Computed values

r2SCAN+rVV10 run on PaIBr2 (space group Imm2) finished: net moment = 0.00 μB per atom
r2SCAN+U run on Cs2PuBr5Cl (space group Cm) finished: net moment = 0.00 μB per atom
LDA run on W2Fe3As (space group P63/mmc), keeping the W2Fe3P lattice finished: net moment = 0.20 μB per atom
PBEsol run on Ir2Co2SiGe (space group P4mm), superlattice with a 1 + 1 repeat finished: net moment = 0.26 μB per atom
r²SCAN run on TbNi6Ge4 (space group R-3m) (remark: 4f moments left out; the magnetic order is undecided) finished: net moment = 0.10 μB per atom
PBEsol run on Ti3TaCo4Si4 (space group Pmm2), keeping the Ti3TaCo4Al4 lattice finished: net moment = 0.10 μB per atom
r2SCAN+rVV10 run on NbO(CO3) (space group P42/mnm) finished: net moment = 0.00 μB per atom
r2SCAN+rVV10 run on RhSiSe3Cl (space group C2/m) finished: net moment = 0.00 μB per atom
r²SCAN run on VAg3 (space group I4/mmm) (remark: not the ground state) finished: net moment = 0.82 μB per atom
HSE06 run on IrTaO4 (space group P21/c) finished: net moment = 0.00 μB per atom
r²SCAN run on ZrTi2S (space group Cmcm) finished: net moment = 0.00 μB per atom
WC run on Mn2CoPb3 (space group Cmmm) finished: net moment = 1.01 μB per atom
SCAN run on FeZn (space group Pm-3m) finished: net moment = 1.38 μB per atom
r²SCAN run on NaAgGa2O4 (space group I-4) finished: net moment = 0.00 μB per atom
r²SCAN run on BaSr2Ca (space group Pmmm) finished: net moment = 0.00 μB per atom
r2SCAN+rVV10 run on BaGeO2(SO4) (space group P-1) finished: net moment = 0.00 μB per atom